Simulation summary

We ran r2SCAN meta-GGA on SnSr<sub>2</sub>N<sub>2</sub> [#64] (evaluated at temperature T = 600 K) and found that its cutoff frequency for 50% of the phonon heat transport is 48 cm⁻¹ and its cutoff frequency for 90% of the phonon heat transport is 131 cm⁻¹.
When Cu<sub>3</sub>Ir<sub>2</sub>La<sub>3</sub> [#63] is calculated with r2SCAN meta-GGA, the intensity reflection coefficient at 450 nm is 53 %, the intensity reflection coefficient at 550 nm is 52 %, the intensity reflection coefficient at 633 nm is 53 % and the intensity reflection coefficient at 650 nm is 53 %.
We ran r2SCAN meta-GGA on Rh<sub>3</sub>Ba<sub>5</sub>N<sub>3</sub> [#189] and found that its E<sub>f</sub> is -0.55 eV per atom.
We ran r2SCAN meta-GGA on Sr2ZnZrS5 [Cmc21] and found that its centroid of the Sr-projected phonon DOS is 110 cm⁻¹, its centroid of the Zn-projected phonon DOS is 138 cm⁻¹, its centroid of the Zr-projected phonon DOS is 147 cm⁻¹ and its centroid of the S-projected phonon DOS is 232 cm⁻¹.